Simulation summary

1. GeSb2Sc6Se3 (C2/m, monoclinic): r²SCAN Fermi-level DOS including spin-orbit effects 0.35 per eV per atom
2. Mg2VO4 (I41/amd): r2SCAN+U average vibrational frequency of the magnesium atoms 340 1/cm, average vibrational frequency of the vanadium atoms 332 1/cm, average vibrational frequency of the oxygen atoms 449 1/cm
3. Li2CN2 (I4/mmm), Pr on Li's site: r2SCAN with HSE06 band edges zero-phonon line energy E_ZPL for capture of a hole by the defect with charge +1 2.55 eV, reorganisation energy λ for hole capture by a centre of charge +1 0.88 eV, mean phonon energy ħω for hole capture at q = +1 77 meV, classical hole capture barrier from the configuration coordinate diagram (initial charge +1) 0.80 eV, luminescence peak if a centre of charge +1 captures a hole radiatively 1.68 eV, photoluminescence linewidth at 300 K for recombination of a valence-band hole with the defect in charge state +1 0.64 eV
4. AsLa5P4 (Immm, orthorhombic): SevenNet-l3i5 (machine-learned potential) atomic volume 28.0 Å³ per atom
5. As5In6Sb (P-4m2, tetragonal), zinc substituting for indium (Zn_In) (site 3 of 3), with 8.33% zinc: r2SCAN+D3(BJ) (remark: doubtful) net spin magnetic moment per cell 0.286 Bohr magnetons, maximum site-projected spin moment 0.048 Bohr magnetons
6. Ba2PtRh3Sb4 (P-4m2, tetragonal): r²SCAN mean Bader atomic volume of barium 24.8 Å3, mean Bader atomic volume of rhodium 21.9 Å3, mean Bader atomic volume of platinum 24.4 Å3, mean Bader atomic volume of antimony 23.8 Å3
7. Rb2SrPa2O7 (I4/mmm): r²SCAN hole effective mass in the ab plane 4.0 m0, hole mass parallel to the c-axis 12 m0
8. Ti4VMn (C2/m): r²SCAN magnetic moment per atom 0.28 μB/atom
9. AgRh2Sr4 (Cm, monoclinic): r²SCAN avg. Bader charge (Sr) 1.17 e, avg. Bader charge (Rh) -1.71 e, avg. Bader charge (Ag) -1.27 e
10. AlGeTa4 (I422, tetragonal): r²SCAN shear modulus G 117 GPa, Young's modulus of elasticity 294 GPa, Poisson's ratio (μ) 0.26, ρ_calc 13.5 g cm⁻³, inverse volume compressibility 204 GPa, Ranganathan–Ostoja-Starzewski anisotropy index 0.38
11. cubic Na2Se (110) on a cubic Ca3SnO (110) substrate: r2SCAN+rVV10 work of separation 0.784 J m-2, shortest distance across the interface 2.87 Å, interface dipole (ID) 0.237 eV
12. BaTe3 (P-421m), Te vacancy, site 4e at 0.2 0.7 0.5: r2SCAN+rVV10 with HSE06 band edges (remark: further charges may be stable) zero-phonon line energy E_ZPL for capture of a hole by the defect with charge -2 1.15 eV, reorganisation energy λ for hole capture by a centre of charge -2 0.49 eV, mean phonon energy ħω for hole capture at q = -2 5 meV, lower limit of the Huang-Rhys parameter for hole capture at q = -2 94.4, classical hole capture barrier from the configuration coordinate diagram (initial charge -2) 0.23 eV, luminescence peak if a centre of charge -2 captures a hole radiatively 0.66 eV